Computed values

scandium indium nitride (Sc6In2N) [Fm-3m, cubic] by r²SCAN => Fermi-level DOS projected onto Sc 3d orbitals (per eV per Sc atom) 1.05, Fermi-level DOS projected onto In 5s orbitals (per eV per In atom) 0.006, Fermi-level DOS projected onto In 5p orbitals (per eV per In atom) 0.18, Fermi-level DOS projected onto N 2p orbitals (per eV per N atom) 0.10
DyPt2Ge2 [P4/nmm] by r²SCAN => Fermi-level DOS projected onto Dy 5d orbitals (per eV per Dy atom) 0.73, Fermi-level DOS projected onto Pt 5d orbitals (per eV per Pt atom) 0.38, Fermi-level DOS projected onto Ge 4s orbitals (per eV per Ge atom) 0.088, Fermi-level DOS projected onto Ge 4p orbitals (per eV per Ge atom) 0.35